Calculated properties

* TiCaF6 (R-3): r²SCAN cell volume (hexagonal axes) 396.7 Å³, number of atoms in the cell 24, volume per atom 16.53 Å³